* ordered Hf0.5Zr0.5O2 (Pc), tungsten substituting for hafnium complexed with an oxygen-site vacancy, an ordered alloy: DFT-HSE06 total magnetic moment in charge state +4 0 Bohr magnetons, total magnetic moment in charge state +3 1 Bohr magnetons, total magnetic moment in charge state +1 1 Bohr magnetons, total magnetic moment in charge state 0 2 Bohr magnetons, total magnetic moment in charge state -2 0 Bohr magnetons
* monoclinic HfO2 (P21/c), Ca on Hf's site next to Ti on Hf's site: DFT-HSE06 total magnetic moment in charge state -2 0 Bohr magnetons, total magnetic moment in charge state -3 1 Bohr magnetons
* monoclinic zirconium dioxide (P2_1/c), aluminum substituting for zirconium complexed with calcium substituting for zirconium: DFT-HSE06 (remark: the host may rearrange around Al_Zr–Ca_Zr(0)) total magnetic moment in charge state 0 1 Bohr magnetons
* hexagonal lanthana (P-3m1), nitrogen substituting for oxygen complexed with silicon substituting for lanthanum: DFT-HSE06 total magnetic moment in charge state +3 1 Bohr magnetons, total magnetic moment in charge state +2 0 Bohr magnetons, total magnetic moment in charge state 0 0 Bohr magnetons, total magnetic moment in charge state -2 0 Bohr magnetons
* gallium(III) nitride (GaN), boron substituting for gallium complexed with tin substituting for gallium: DFT-HSE06 total magnetic moment in charge state +1 0 Bohr magnetons
* low quartz (silicon dioxide), magnesium substituting for silicon complexed with a copper interstitial defect: DFT-HSE06 (remark: Mg_Si–Cu_i(0) can rearrange into a lower defect; Mg_Si–Cu_i can rearrange into a lower defect) total magnetic moment in charge state 0 1 Bohr magnetons
* HfSiO4 (I41/amd), P on Si's site next to interstitial H: DFT-HSE06 (remark: the host may rearrange around P_Si–H_i(-6); some electrons of P_Si–H_i(-6) may be the host's own; P_Si–H_i(-6) may not be converged) total magnetic moment in charge state -6 0 Bohr magnetons
* germanium (Ge), substitutional silicon dopant complexed with a fluorine interstitial defect: DFT-HSE06 total magnetic moment in charge state +1 0 Bohr magnetons, total magnetic moment in charge state -1 0 Bohr magnetons
* 4H-silicon carbide, chlorine substituting for carbon complexed with magnesium substituting for silicon: DFT-HSE06 total magnetic moment in charge state +1 0 Bohr magnetons, total magnetic moment in charge state 0 1 Bohr magnetons, total magnetic moment in charge state -1 0 Bohr magnetons
* aluminum nitride (AlN), germanium substituting for aluminum complexed with the nitrogen self-interstitial: DFT-HSE06 (remark: the host may rearrange around Ge_Al–N_i(-4); Ge_Al–N_i(-4) may not be converged) total magnetic moment in charge state -4 0 Bohr magnetons
* gallium antimonide (GaSb), beryllium substituting for gallium complexed with a hydrogen interstitial defect: DFT-HSE06 total magnetic moment in charge state 0 0 Bohr magnetons
* zinc-blende Si0.5Ge0.5, phosphorus substituting for germanium complexed with a fluorine interstitial defect, an ordered alloy: DFT-HSE06 total magnetic moment in charge state 0 0 Bohr magnetons
* rutile stannic oxide, antimony substituting for tin complexed with an oxygen-site vacancy: DFT-HSE06 total magnetic moment in charge state +3 0 Bohr magnetons, total magnetic moment in charge state +1 0 Bohr magnetons
* α-stannous oxide (P4/nmm), yttrium substituting for tin complexed with yttrium substituting for tin: DFT-HSE06 total magnetic moment in charge state +2 0 Bohr magnetons, total magnetic moment in charge state 0 0 Bohr magnetons
* corundum (aluminum oxide), lanthanum substituting for aluminum complexed with zinc substituting for aluminum: DFT-HSE06 (remark: La_Al–Zn_Al(+3) may not be converged; the host may rearrange around La_Al–Zn_Al(+3); another spin is within 0.1 eV) total magnetic moment in charge state +3 4 Bohr magnetons
* magnesia (MgO), fluorine substituting for oxygen complexed with a magnesium-site vacancy: DFT-HSE06 (remark: another spin is within 0.1 eV) total magnetic moment in charge state +2 3 Bohr magnetons
* ZrSiO4 (I41/amd), Al on Si's site next to N on O's site: DFT-HSE06 (remark: the host may rearrange around Al_Si–N_O(+2)) total magnetic moment in charge state +2 2 Bohr magnetons
* cubic BAs (F-43m), C on As's site: DFT-HSE06 total magnetic moment in charge state -1 0 Bohr magnetons
* diamond cubic Si (Fd-3m), C on Si's site next to a vacancy of Si: DFT-HSE06 total magnetic moment in charge state +1 1 Bohr magnetons, total magnetic moment in charge state -1 1 Bohr magnetons
* C (Fd-3m), N on C's site: DFT-HSE06 total magnetic moment in charge state +1 0 Bohr magnetons, total magnetic moment in charge state 0 1 Bohr magnetons, total magnetic moment in charge state -1 0 Bohr magnetons
* IGZO (InGaZnO4) (P2/m), aluminum substituting for zinc complexed with hafnium substituting for indium, an ordered alloy: DFT-HSE06 total magnetic moment in charge state +2 0 Bohr magnetons
* cuprite (copper(I) oxide), sodium substituting for copper complexed with a hydrogen interstitial defect: DFT-HSE06 (remark: Na_Cu–H_i(-1) is lower with its parts further apart) total magnetic moment in charge state -1 0 Bohr magnetons
* cadmium telluride (CdTe), phosphorus substituting for tellurium complexed with a tellurium-site vacancy: DFT-HSE06 total magnetic moment in charge state +1 0 Bohr magnetons
* beta-gallium(III) oxide, fluorine substituting for oxygen complexed with lithium substituting for gallium: DFT-HSE06 total magnetic moment in charge state +1 2 Bohr magnetons, total magnetic moment in charge state 0 1 Bohr magnetons, total magnetic moment in charge state -1 0 Bohr magnetons